Calculated properties

MnAgRbSe2 (space group Cmme, orthorhombic) | r2SCAN+rVV10 | 4p orbital population per Rb atom (occupied states): 6.0 | band center ε_4p − E_VBM of occupied Rb states: -11.07 eV | 4d orbital population per Ag atom (occupied states): 9.8 | band center ε_4d − E_VBM of occupied Ag states: -3.75 eV | 3d orbital population per Mn atom (occupied states): 5.4 | band center ε_3d − E_VBM of occupied Mn states: -2.44 eV
InMgDy (space group P-62m, hexagonal) | DFT (r2SCAN) | 5d orbital population per Dy atom (occupied states): 2.1 | centre of gravity of the occupied Dy 5d states with respect to the Fermi energy: -1.86 eV | 5s orbital population per In atom (occupied states): 1.3 | centre of gravity of the occupied In 5s states with respect to the Fermi energy: -6.03 eV | 5p orbital population per In atom (occupied states): 3.1 | centre of gravity of the occupied In 5p states with respect to the Fermi energy: -2.01 eV
CsTlZrCl6 (space group P-31c) | r2SCAN+rVV10 | 5p orbital population per Cs atom (occupied states): 6.0 | band center ε_5p − E_VBM of occupied Cs states: -6.16 eV | 6s orbital population per Tl atom (occupied states): 2.0 | band center ε_6s − E_VBM of occupied Tl states: -2.53 eV | 6p orbital population per Tl atom (occupied states): 0.7 | 4d orbital population per Zr atom (occupied states): 2.4
WUK2O6 (space group I4/mmm, tetragonal) | r2SCAN+U | 5d orbital population per W atom (occupied states): 3.2 | band center ε_5d − E_VBM of occupied W states: -4.94 eV | 2p orbital population per O atom (occupied states): 4.8 | band center ε_2p − E_VBM of occupied O states: -3.85 eV
Mg4In7Ga (space group P-1) | DFT (r2SCAN) | 5s orbital population per In atom (occupied states): 1.3 | centre of gravity of the occupied In 5s states with respect to the Fermi energy: -5.08 eV | 5p orbital population per In atom (occupied states): 2.3 | centre of gravity of the occupied In 5p states with respect to the Fermi energy: -3.37 eV | 4s orbital population per Ga atom (occupied states): 1.5 | centre of gravity of the occupied Ga 4s states with respect to the Fermi energy: -5.20 eV
NiVSbO6 (space group P-31c) | r2SCAN+U | 3d orbital population per Ni atom (occupied states): 8.1 | band center ε_3d − E_VBM of occupied Ni states: -2.58 eV | 3d orbital population per V atom (occupied states): 2.8 | band center ε_3d − E_VBM of occupied V states: -3.71 eV | 5s orbital population per Sb atom (occupied states): 0.7 | band center ε_5s − E_VBM of occupied Sb states: -7.99 eV
SnCu (space group Cmcm, orthorhombic) | DFT (r2SCAN) | 3d orbital population per Cu atom (occupied states): 9.7 | centre of gravity of the occupied Cu 3d states with respect to the Fermi energy: -3.54 eV | 5s orbital population per Sn atom (occupied states): 1.6 | centre of gravity of the occupied Sn 5s states with respect to the Fermi energy: -7.10 eV | 5p orbital population per Sn atom (occupied states): 2.7 | centre of gravity of the occupied Sn 5p states with respect to the Fermi energy: -3.61 eV
MgSc2C (space group P6_3/mmc, hexagonal) | DFT (r2SCAN) | 3d orbital population per Sc atom (occupied states): 1.8 | centre of gravity of the occupied Sc 3d states with respect to the Fermi energy: -1.94 eV | 2p orbital population per C atom (occupied states): 3.5 | centre of gravity of the occupied C 2p states with respect to the Fermi energy: -2.31 eV
HfTlCsBr6 (space group P-31c, trigonal) | r2SCAN+rVV10 | 5p orbital population per Cs atom (occupied states): 6.0 | band center ε_5p − E_VBM of occupied Cs states: -6.75 eV | 6s orbital population per Tl atom (occupied states): 2.0 | band center ε_6s − E_VBM of occupied Tl states: -3.08 eV | 6p orbital population per Tl atom (occupied states): 0.7 | 5d orbital population per Hf atom (occupied states): 2.5
PdRuLaSi2 (space group I-4m2, tetragonal) | DFT (r2SCAN) | 4d orbital population per Pd atom (occupied states): 9.1 | centre of gravity of the occupied Pd 4d states with respect to the Fermi energy: -4.47 eV | 3p orbital population per Si atom (occupied states): 2.7 | centre of gravity of the occupied Si 3p states with respect to the Fermi energy: -3.62 eV
Ga2Ir2Co2FeTi (space group P-4m2, tetragonal) | DFT (r2SCAN) | 3d orbital population per Ti atom (occupied states): 2.9 | centre of gravity of the occupied Ti 3d states with respect to the Fermi energy: -2.93 eV | 3d orbital population per Fe atom (occupied states): 6.5 | centre of gravity of the occupied Fe 3d states with respect to the Fermi energy: -3.79 eV | 3d orbital population per Co atom (occupied states): 7.8 | centre of gravity of the occupied Co 3d states with respect to the Fermi energy: -2.33 eV
Ga4FeY (space group P2_1/m, monoclinic) | DFT (r2SCAN) | 4p orbital population per Ga atom (occupied states): 2.1 | centre of gravity of the occupied Ga 4p states with respect to the Fermi energy: -3.58 eV
ThAlCsSe4 (space group P2_1/m, monoclinic) | r2SCAN+rVV10 | 4p orbital population per Se atom (occupied states): 4.7 | band center ε_4p − E_VBM of occupied Se states: -1.97 eV
MnNaCl4 (space group C2/c, monoclinic) | r2SCAN+U+rVV10 | 3d orbital population per Mn atom (occupied states): 5.1 | band center ε_3d − E_VBM of occupied Mn states: -3.36 eV | 3p orbital population per Cl atom (occupied states): 5.5 | band center ε_3p − E_VBM of occupied Cl states: -1.61 eV
SnMn2PbO8 (space group Cmmm, orthorhombic) | r2SCAN+U | 5s orbital population per Sn atom (occupied states): 0.6 | band center ε_5s − E_VBM of occupied Sn states: -6.89 eV | 5p orbital population per Sn atom (occupied states): 0.8 | band center ε_5p − E_VBM of occupied Sn states: -4.32 eV | 2p orbital population per O atom (occupied states): 4.9 | band center ε_2p − E_VBM of occupied O states: -2.74 eV
Na2Pb3HfSe6 (space group C2/m) | r2SCAN+rVV10 | 6s orbital population per Pb atom (occupied states): 1.9 | band center ε_6s − E_VBM of occupied Pb states: -7.61 eV | 6p orbital population per Pb atom (occupied states): 1.6 | 5d orbital population per Hf atom (occupied states): 2.6 | 4p orbital population per Se atom (occupied states): 4.7 | band center ε_4p − E_VBM of occupied Se states: -2.63 eV
Pt6MgSc5 (space group Immm, orthorhombic) | DFT (r2SCAN) | 3d orbital population per Sc atom (occupied states): 1.8 | centre of gravity of the occupied Sc 3d states with respect to the Fermi energy: -3.10 eV | 5d orbital population per Pt atom (occupied states): 9.1 | centre of gravity of the occupied Pt 5d states with respect to the Fermi energy: -3.73 eV
Zn2RuSi (space group P6_3/mmc, hexagonal) | DFT (r2SCAN) | 4d orbital population per Ru atom (occupied states): 7.9 | centre of gravity of the occupied Ru 4d states with respect to the Fermi energy: -2.65 eV | 3d orbital population per Zn atom (occupied states): 10 | centre of gravity of the occupied Zn 3d states with respect to the Fermi energy: -7.24 eV | 3p orbital population per Si atom (occupied states): 3.0 | centre of gravity of the occupied Si 3p states with respect to the Fermi energy: -3.90 eV
La3Pt2Zn2Si4 (space group Immm) | DFT (r2SCAN) | 5d orbital population per La atom (occupied states): 2.2 | centre of gravity of the occupied La 5d states with respect to the Fermi energy: -2.76 eV | 4f orbital population per La atom (occupied states): 0.2 | centre of gravity of the occupied La 4f states with respect to the Fermi energy: -1.87 eV | 5d orbital population per Pt atom (occupied states): 8.9 | centre of gravity of the occupied Pt 5d states with respect to the Fermi energy: -3.74 eV
Mo2Ni6P3 (space group Pmmn) | DFT (r2SCAN) | 4d orbital population per Mo atom (occupied states): 5.5 | centre of gravity of the occupied Mo 4d states with respect to the Fermi energy: -3.11 eV | 3d orbital population per Ni atom (occupied states): 8.8 | centre of gravity of the occupied Ni 3d states with respect to the Fermi energy: -2.30 eV | 3p orbital population per P atom (occupied states): 3.7 | centre of gravity of the occupied P 3p states with respect to the Fermi energy: -5.90 eV
Os3UB2 (space group P6/mmm, hexagonal) | DFT (r2SCAN) | 2p orbital population per B atom (occupied states): 2.5 | centre of gravity of the occupied B 2p states with respect to the Fermi energy: -4.68 eV
Ga3Ru2La (space group P6/mmm, hexagonal) | DFT (r2SCAN) | 4s orbital population per Ga atom (occupied states): 1.0 | centre of gravity of the occupied Ga 4s states with respect to the Fermi energy: -7.00 eV | 4p orbital population per Ga atom (occupied states): 2.0 | centre of gravity of the occupied Ga 4p states with respect to the Fermi energy: -3.66 eV
Ag3LaS3 (space group R-3, rhombohedral) | DFT (r2SCAN) | 4d orbital population per Ag atom (occupied states): 9.8 | band center ε_4d − E_VBM of occupied Ag states: -3.26 eV | 5d orbital population per La atom (occupied states): 1.9 | 4f orbital population per La atom (occupied states): 0.2 | band center ε_4f − E_VBM of occupied La states: -1.21 eV | 3p orbital population per S atom (occupied states): 4.9
Pt4Pd4Mo (space group I4/mmm, tetragonal) | DFT (r2SCAN) | 4d orbital population per Mo atom (occupied states): 4.9 | centre of gravity of the occupied Mo 4d states with respect to the Fermi energy: -3.64 eV | 4d orbital population per Pd atom (occupied states): 9.2 | centre of gravity of the occupied Pd 4d states with respect to the Fermi energy: -3.34 eV | 5d orbital population per Pt atom (occupied states): 8.9 | centre of gravity of the occupied Pt 5d states with respect to the Fermi energy: -3.37 eV
FeMn2BaH8 (space group P-3, trigonal) | DFT (r2SCAN) | 5p orbital population per Ba atom (occupied states): 6.0 | band center ε_5p − E_VBM of occupied Ba states: -12.46 eV | 3d orbital population per Mn atom (occupied states): 5.4 | band center ε_3d − E_VBM of occupied Mn states: -2.39 eV | 3d orbital population per Fe atom (occupied states): 7.2 | band center ε_3d − E_VBM of occupied Fe states: -1.05 eV
Zn4Mg9Ca11 (space group Cmmm, orthorhombic) | DFT (r2SCAN) | 3d orbital population per Zn atom (occupied states): 10 | centre of gravity of the occupied Zn 3d states with respect to the Fermi energy: -7.28 eV
Cu2PdBa (space group R3m, rhombohedral) | DFT (r2SCAN) | 5p orbital population per Ba atom (occupied states): 6.0 | centre of gravity of the occupied Ba 5p states with respect to the Fermi energy: -13.98 eV | 4d orbital population per Pd atom (occupied states): 9.6 | centre of gravity of the occupied Pd 4d states with respect to the Fermi energy: -2.98 eV | 3d orbital population per Cu atom (occupied states): 9.8 | centre of gravity of the occupied Cu 3d states with respect to the Fermi energy: -2.72 eV
OsTl2KBr8 (space group P2/m, monoclinic) | r2SCAN+rVV10 | 3p orbital population per K atom (occupied states): 6.0 | band center ε_3p − E_VBM of occupied K states: -13.20 eV | 6s orbital population per Tl atom (occupied states): 1.8 | band center ε_6s − E_VBM of occupied Tl states: -4.07 eV | 6p orbital population per Tl atom (occupied states): 1.0 | 5d orbital population per Os atom (occupied states): 6.2
YTlGeSe3 (space group P2_1/m, monoclinic) | r2SCAN+rVV10 | 6s orbital population per Tl atom (occupied states): 1.9 | band center ε_6s − E_VBM of occupied Tl states: -4.75 eV | 6p orbital population per Tl atom (occupied states): 0.9 | 4d orbital population per Y atom (occupied states): 1.8 | 4s orbital population per Ge atom (occupied states): 1.7 | band center ε_4s − E_VBM of occupied Ge states: -7.40 eV
Ga3InRh4La2 (space group P-4m2, tetragonal) | DFT (r2SCAN) | 5d orbital population per La atom (occupied states): 1.9 | centre of gravity of the occupied La 5d states with respect to the Fermi energy: -2.69 eV | 4f orbital population per La atom (occupied states): 0.2 | centre of gravity of the occupied La 4f states with respect to the Fermi energy: -1.81 eV | 4d orbital population per Rh atom (occupied states): 8.4 | centre of gravity of the occupied Rh 4d states with respect to the Fermi energy: -2.40 eV
In5Ru2Y4 (space group P2/m, monoclinic) | DFT (r2SCAN) | 5p orbital population per In atom (occupied states): 2.1 | centre of gravity of the occupied In 5p states with respect to the Fermi energy: -2.37 eV
AuRu2Y5 (space group I4/mcm, tetragonal) | DFT (r2SCAN) | 4d orbital population per Y atom (occupied states): 2.0 | centre of gravity of the occupied Y 4d states with respect to the Fermi energy: -1.81 eV | 4d orbital population per Ru atom (occupied states): 7.6 | centre of gravity of the occupied Ru 4d states with respect to the Fermi energy: -1.91 eV | 5d orbital population per Au atom (occupied states): 9.6 | centre of gravity of the occupied Au 5d states with respect to the Fermi energy: -4.82 eV